| compound | space group | system | method | remark | result | observed |
|---|---|---|---|---|---|---|
| Cs3KCa2F9 | P-3m1 | - | r2SCAN | - | ω_p 0.45 eV; Fermi velocity v_F (rms) 0.36 ×10⁵ m/s; ρλ 101 ×10⁻¹⁶ Ω m²; lowest Drude plasma frequency 0.40 eV; ω_p,max 0.47 eV; ρ_0λ along the best axis 96.3 ×10⁻¹⁶ Ω m² | - |
| trigonal Am2O3 | P-3m1 | - | r2SCAN | - | energy above the convex hull 26 meV per atom; atomization energy per atom 5.81 eV atom⁻¹; crystal density 12.01 g/cc; formation energy with SOC -3.258 eV atom⁻¹ | density = 11.77 g/cm³ (hexagonal, 298 K); Am2O3 (phase not stated): formation enthalpy = -1692 kJ/mol, or -3.507 eV/atom |
| a-Sm0.7B0.3O1.5 on a GaN substrate | - | - | r2SCAN with hybrid band edges | a learned potential made the glass; 4f levels left out | hole barrier from GaN into Sm0.7B0.3O1.5 1.092 eV | - |
| ErFe2Si2 | I4/mmm | (001) surface, ending in Er over Si and, on the other side, ending in Si over 2 Fe | r2SCAN | - | surface energy averaged over both terminations 2.05 J m-2; average tensile surface stress (τ_11 + τ_22)/2 0.6 N/m | - |
| rhombohedral Pd4Sc3 | R-3 | - | r2SCAN | - | unscreened Drude plasma energy 3.13 eV; smallest principal Drude plasma energy ħω_p 3.05 eV; lowest plasmon excitation energy 10.18 eV; Q_LSP (−ε′/ε″) at 633 nm 0.09; total solar absorptance of an opaque surface 42 %; visible light transmission (VLT) through a 10 nm film 37 % | - |
| α-quartz GeO2 | P3121 | - | r2SCAN with HSE06 band edges | only lower bounds | Fermi-level limit for hole doping measured upward from the top of the valence band 1.39 eV | - |
| tetragonal Ag3SbS4 | I-42m | - | r2SCAN shifted to the HSE06 gap | - | calculated absorption onset relative to the band gap 0.02 eV; lowest photon energy with direct absorption coefficient α_dir ≥ 10 μm⁻¹ 1.96 eV; α_direct at λ = 589 nm 14 per μm; ideal solar cell efficiency for a 0.5 μm thick absorber with direct absorption only 32.3 % | - |
| tetragonal SnCu2CaS4 | I-42m | - | r2SCAN + SOC | - | valence-band spin-splitting energy 15 meV; k-linear spin-splitting coefficient of the valence band 0.18 eV Å; conduction-electron spin splitting 0.00 meV | - |
| tetragonal Na2H4InO4Br | P4/nmm | - | HSE06 | - | formation enthalpy -1.38 eV atom⁻¹ | - |
| orthorhombic Nb2TaTi3GeSi2 | Imm2 | - | PBEsol | - | DOS near E_F (about ±0.4 eV) 0.777 states/eV per atom; energy difference ΔE with respect to the Amm2 ordered configuration -0.130 meV per atom | - |
| tetragonal GaIr2Sc | P4/mmm | - | r2SCAN | - | lightness (L*) 79; colour parameter a* -5; b* coordinate in CIELAB colour space 8; colour coordinate C* (CIELAB) 10 | - |
| tetragonal Au2AgCu | P4/mmm | - | r2SCAN | - | unscreened Drude plasma energy 8.51 eV; smallest principal Drude plasma energy ħω_p 7.68 eV; Q_LSP (−ε′/ε″) at 633 nm 2.5; total solar absorptance of an opaque surface 20 %; visible light transmission (VLT) through a 10 nm film 50 %; width of the energy range where the principal components of Re ε differ in sign 0.00 eV | - |
| L12 MnNi3 | Pm-3m | -2% uniaxial strain along [110] | r2SCAN | - | crystal density 8.674 g/cc; mean nearest-neighbor separation 2.459 angstrom; minimum distance from Mn to its nearest neighbors 2.459 angstrom; maximum first-shell Mn–neighbour separation r_max 2.510 angstrom; mean transverse strain ε_trans 0.520 % | - |
| C4H8N10O8 | P-1 | at 4.5 GPa | HSE06+D3(BJ) | - | calculated energy gap 3.59 eV | - |
| monoclinic Pa2O3(OH)4·5H2O | C2 | (001) surface plane | r2SCAN+rVV10 | from the mean of two faces 0.6 eV apart | surface ionization energy (IE) calculated with a semilocal XC functional 6.79 eV; E_vac − E_CBM (semilocal DFT) 3.13 eV | - |
| MgZn3W4O16 | P2 | - | r2SCAN | - | density of states effective mass for electrons 1.7 m₀; conduction band effective density of states N_c at room temperature 5.7e+19 cm^-3; energy offset of the second conduction band from the first 0.28 eV; m_h* 3.4 m₀; density of states effective mass of holes 6.7 m₀; effective density of states at the valence band edge at room temperature 4.4e+20 cm^-3 | - |
| cubic Be22W | Fd-3m | - | r2SCAN | - | Fermi-level DOS including spin-orbit effects 0.16 per eV per atom; E_coh with spin-orbit coupling 4.00 eV atom⁻¹ | - |
| K3NaMg2Si2O8 | Pc | - | r2SCAN+rVV10 | - | crystal density 2.83 g/cc; signed distance to the hull of all other phases (positive above) 2 meV per atom; atomization energy per atom 5.20 eV atom⁻¹ | - |
| orthorhombic Cs2UO9P2 | Pmmn | interstitial Cs, at the allowed chemical potentials that minimize its formation energy | r2SCAN with HSE06 band edges | further charges may be stable | formation energy with the Fermi level at midgap 0.89 eV | - |
| hexagonal Zn3Sr4F14 | P-62m | - | r2SCAN shifted to the HSE06 gap | - | lowest photon energy with direct absorption coefficient α_dir ≥ 1 μm⁻¹ 8.09 eV; calculated absorption onset relative to the band gap 0.68 eV; lowest photon energy with direct absorption coefficient α_dir ≥ 10 μm⁻¹ 8.74 eV; α_direct at λ = 589 nm 0.00 per μm; ideal solar cell efficiency for a 0.5 μm thick absorber with direct absorption only 0.0 % | - |
| La2MgSb4 | P-4m2 | - | r2SCAN+rVV10 | - | bulk modulus K 55 GPa | - |
| orthorhombic ordered RhGe0.5Si0.5 | Pmn2_1 | - | r2SCAN | - | average interband contribution to Im(ε) in the 800–2500 nm range 9.8 | - |
| orthorhombic Rh5BaP3 | Cmcm | - | r2SCAN+DMFT at 600 K with a fixed double counting | - | DMFT magnetic-ion character of the band-edge states (lesser of the two edge values, 0 if there is no gap or a broad band defines it) 0.00 % | - |
| tetragonal Sn4ZnMg3Ba2 | P-4m2 | - | r2SCAN | - | unscreened Drude plasma energy 4.30 eV; smallest principal Drude plasma energy ħω_p 0.72 eV; lowest plasmon excitation energy 11.15 eV; total solar absorptance of an opaque surface 46 %; visible light transmission (VLT) through a 10 nm film 19 %; width of the energy range where the principal components of Re ε differ in sign 0.84 eV | - |
| monoclinic GaCuCa2 | P2_1/m | - | r2SCAN | - | bulk modulus K 39 GPa | - |
| monoclinic AgPd2Ca2 | C2/c | - | r2SCAN | - | cell volume per atom 21.7 Å³ per atom | - |
| orthorhombic Np2SrBaO6 | Cmmm | - | r2SCAN | - | Np spin moment magnitude (with SOC) 2.44 Bohr magnetons | - |
| Sr3VN3 | Cmcm | - | r2SCAN | - | specific heat c_v at 298 K 0.412 J g⁻¹ K⁻¹ | - |
| rhombohedral ZnRh3La2 | R-3m | - | HSE06 | - | frequency of the lowest Γ-point optical mode (negative values denote imaginary frequencies) 66.42 cm-1 | - |
| monoclinic RuPS | P2_1/c | - | r2SCAN | - | dω/dP of the highest-frequency phonon 3.6 cm-1/GPa; mode Grüneisen parameter γ(ω_max) 1.37; lowest mode Grüneisen parameter γ_i, excluding modes below 50 cm-1 0.63; elastic bulk modulus 184 GPa | - |
| orthorhombic FeNdO3 | - | - | r2SCAN | 4f moments left out | total magnetic moment per atom 0.00 Bohr magnetons per atom | - |
| orthorhombic Mg5Y2Ca | Cmmm | - | r2SCAN | - | cell volume per atom 27.2 Å³ per atom | - |